Simulation summary

MnAcO3 [Pm-3m] was studied in DFT-r2SCAN, where its cell volume (5 atoms) equals 62.20 Å³ and its volume per atom equals 12.44 Å³. tetragonal CsAuCl3 perovskite was studied in DFT-r2SCAN, where its cell volume equals 609.6 Å³, its number of atoms in the cell equals 20 and its volume per atom equals 30.48 Å³.